Simulation summary

We ran r²SCAN+rVV10 on Ca3Al2P4 (C2/c) and found that its largest eigenvalue of κ_lat (r2SCAN, phonon BTE, T = 300 K) is 3.58 W/mK.

We ran r²SCAN on GeSiS4 (I-4) and found that its largest eigenvalue of κ_lat (r2SCAN, phonon BTE, T = 300 K) is 11.35 W/mK.